Computed values

the study of a defect in HSE06 (with r2SCAN's lattice and size correction) predicts that Ta on Ti's site in karrooite (MgTi2O5) (Cmcm) has a depth of the defect donor level from the conduction band edge (HSE06 hybrid functional) of 0.37 eV and a HSE06 trap depth of the deepest defect level, relative to the nearest band edge of 0.37 eV. the study of a defect in HSE06 (with r2SCAN's lattice and size correction) gives an arsenic-on-silicon substitution in sinoite (Si2ON2) a depth of the defect donor level from the conduction band edge (HSE06 hybrid functional) of 2.96 eV, a HSE06 defect acceptor level above the VBM of 3.63 eV and a HSE06 trap depth of the deepest defect level, relative to the nearest band edge of 2.96 eV.